DFT results

Q: What does r²SCAN give for LaMgAg2Al2 (P-3m1)?
A: The size of the Al NMR quadrupolar coupling C_Q is 4.68 MHz and the highest nuclear quadrupole resonance frequency of aluminum is 1.40 MHz.

Q: What does r²SCAN give for RbNaCeF6 (P-31c, #163)?
A: The size of the Na NMR quadrupolar coupling C_Q is 0.703 MHz, the highest nuclear quadrupole resonance frequency of sodium is 0.352 MHz, the main component V_zz of the EFG tensor at Ce is 10.2 ×10²¹ V/m², the EFG asymmetry (Ce) is 0.00, the main component V_zz of the EFG tensor at F is 2.22 ×10²¹ V/m² and the EFG asymmetry (F) is 0.18.

Q: What does r²SCAN give for LaCuW2O8 (P-1, #2)?
A: The size of the Cu NMR quadrupolar coupling C_Q is 55.2 MHz and the highest nuclear quadrupole resonance frequency of copper is 29.1 MHz.

Task: estimate the r²SCAN result for L10 CoNi.
Answer: size of the Ni NMR quadrupolar coupling C_Q 3.46 MHz and highest nuclear quadrupole resonance frequency of nickel 1.73 MHz

Task: estimate the r²SCAN result for Na2Pt(BO3)2 (R-3, #148).
Answer: size of the B NMR quadrupolar coupling C_Q 2.74 MHz, highest nuclear quadrupole resonance frequency of boron 1.37 MHz, main component V_zz of the EFG tensor at O 11.5 ×10²¹ V/m², EFG asymmetry (O) 0.72, size of the O NMR quadrupolar coupling C_Q 7.11 MHz and highest nuclear quadrupole resonance frequency of oxygen 1.97 MHz

Q: What does r²SCAN give for LiGa(CO3)2 (R-3, #148)?
A: The size of the O NMR quadrupolar coupling C_Q is 7.87 MHz and the highest nuclear quadrupole resonance frequency of oxygen is 2.11 MHz.

Q: What does r²SCAN give for BaPt2In2 (I4/mmm)?
A: The size of the In NMR quadrupolar coupling C_Q is 59.7 MHz and the highest nuclear quadrupole resonance frequency of indium is 9.95 MHz.

Q: What does r²SCAN+U+rVV10 give for MnPaBr6 (R-3, #148)?
A: The size of the Br NMR quadrupolar coupling C_Q is 120 MHz and the highest nuclear quadrupole resonance frequency of bromine is 61.5 MHz.

Q: What does r²SCAN give for ordered CoPdAs0.5P0.5 (P4mm, #99)?
A: The size of the As NMR quadrupolar coupling C_Q is 39.0 MHz, the highest nuclear quadrupole resonance frequency of arsenic is 19.5 MHz, the main component V_zz of the EFG tensor at P is -1.12 ×10²¹ V/m² and the EFG asymmetry (P) is 0.00.

Q: What does r²SCAN give for Na2Sc2TiSe6 (C2/m, #12)?
A: The size of the Sc NMR quadrupolar coupling C_Q is 2.14 MHz, the highest nuclear quadrupole resonance frequency of scandium is 0.418 MHz, the main component V_zz of the EFG tensor at Ti is -0.93 ×10²¹ V/m², the EFG asymmetry (Ti) is 0.64, the size of the Ti NMR quadrupolar coupling C_Q is 5.54 MHz and the highest nuclear quadrupole resonance frequency of titanium is 1.14 MHz.

Q: What does r²SCAN give for RbKIn2O2 (Cm)?
A: The size of the K NMR quadrupolar coupling C_Q is 2.33 MHz and the highest nuclear quadrupole resonance frequency of potassium is 1.18 MHz.

Q: What does r²SCAN give for Ca2TiPt3Si4 (P-4m2)?
A: The size of the Ti NMR quadrupolar coupling C_Q is 6.05 MHz and the highest nuclear quadrupole resonance frequency of titanium is 1.30 MHz.